{"compound": "orthorhombic ordered Ba0.375Sr0.625", "space_group": "Cmmm, No. 65", "method": "r2SCAN meta-GGA", "mean Ba Bader volume [Å^3]": 53.4, "mean Sr Bader volume [Å^3]": 65.0}
{"compound": "orthorhombic BiMg30NiO32", "space_group": "Pmmm, No. 47", "method": "r2SCAN+U", "mean Bi Bader volume [Å^3]": 15.0, "mean Mg Bader volume [Å^3]": 4.5, "mean Ni Bader volume [Å^3]": 10.8, "mean O Bader volume [Å^3]": 14.2}
{"compound": "tetragonal Ni4Zn8In", "space_group": "I4/mmm, No. 139", "method": "r2SCAN meta-GGA", "mean Ni Bader volume [Å^3]": 12.8, "mean Zn Bader volume [Å^3]": 13.3, "mean In Bader volume [Å^3]": 18.8}
{"compound": "orthorhombic C11H12Au2Cl8N2", "space_group": "Ima2, No. 46", "method": "r2SCAN+rVV10", "mean N Bader volume [Å^3]": 11.1, "mean H Bader volume [Å^3]": 5.4, "mean Au Bader volume [Å^3]": 20.5, "mean C Bader volume [Å^3]": 10.4, "mean Cl Bader volume [Å^3]": 30.3}
{"compound": "C12H20Ge2O2", "space_group": "P21/c", "method": "r2SCAN+rVV10", "mean Ge Bader volume [Å^3]": 12.2, "mean H Bader volume [Å^3]": 7.1, "mean C Bader volume [Å^3]": 12.1, "mean O Bader volume [Å^3]": 17.5}
{"compound": "tetragonal CaLa2InO", "space_group": "P4/mmm, No. 123", "method": "r2SCAN+rVV10", "mean Ca Bader volume [Å^3]": 15.1, "mean La Bader volume [Å^3]": 25.6, "mean In Bader volume [Å^3]": 44.9, "mean O Bader volume [Å^3]": 13.7}
{"compound": "orthorhombic Lu5Au2Te2", "space_group": "Cmce, No. 64", "method": "r2SCAN+rVV10", "mean Lu Bader volume [Å^3]": 16.2, "mean Au Bader volume [Å^3]": 32.8, "mean Te Bader volume [Å^3]": 39.5}
{"compound": "CaSc2Ni2", "space_group": "P4/mbm", "method": "r2SCAN meta-GGA", "mean Ca Bader volume [Å^3]": 15.4, "mean Sc Bader volume [Å^3]": 13.3, "mean Ni Bader volume [Å^3]": 27.3}
{"compound": "orthorhombic Zr2N2Se", "space_group": "Immm, No. 71", "method": "r2SCAN meta-GGA", "mean Zr Bader volume [Å^3]": 11.9, "mean N Bader volume [Å^3]": 15.3, "mean Se Bader volume [Å^3]": 35.5}
{"compound": "monoclinic Y5CuW8O32", "space_group": "C2, No. 5", "method": "r2SCAN meta-GGA", "mean Y Bader volume [Å^3]": 12.4, "mean Cu Bader volume [Å^3]": 11.6, "mean W Bader volume [Å^3]": 9.0, "mean O Bader volume [Å^3]": 13.3}
{"compound": "KLiIn2I8", "space_group": "P-3", "method": "r2SCAN+rVV10", "mean K Bader volume [Å^3]": 28.8, "mean Li Bader volume [Å^3]": 4.1, "mean In Bader volume [Å^3]": 21.7, "mean I Bader volume [Å^3]": 51.5}
{"compound": "hexagonal Pd6In2Te", "space_group": "P-62m, No. 189", "method": "r2SCAN meta-GGA", "mean Pd Bader volume [Å^3]": 17.7, "mean In Bader volume [Å^3]": 15.8, "mean Te Bader volume [Å^3]": 18.3}